Calculations on Co$_2$Sn$_3$ (R$\bar{3}$c) with BEEF-vdW (remark: doubtful: it includes the strain energy of another functional's geometry) yield an energy relative to the P63/mmc phase of 18.09 meV per atom.